Calculated properties

AuCrO2 [R-3m]; DFT (r2SCAN) (remark: not the ground state); cell volume V (hexagonal axes) 144.7 Å³; number of atoms in the cell 12